DFT results

| crystal | space group | case | theory | remark | result |
|---|---|---|---|---|---|
| F₄RbSc | Cmcm | - | HSE06 | - | calculated VBM–CBM gap 8.69 eV |
| Sr2YScPt4Zn2 | C222 | - | r2SCAN+SOC | - | DOS near E_F (about ±0.4 eV) 0.504 states/eV per atom; ΔE_mix vs. I4̄m2 SrScPt₂Zn and I4̄m2 SrYPt₂Zn 2.968 meV/atom |
| topaz-type Al₂F₂GeO₄ | - | O(F) defect | r2SCAN with HSE06 band edges | further charges may be stable | unpaired-electron count n_unp at a net charge of 0 1; unpaired-electron count n_unp at a net charge of -1 0.00 |
| scandium vanadate | P2/c | - | r2SCAN shifted to the HSE06 gap | - | long-wavelength refractive index 2.41; electronic contribution to the dielectric constant 5.79; optical constant n at 589 nm 2.52; Δn (long-wavelength limit) 0.217; birefringence Δn at 589 nm 0.250; Abbe's number 17 |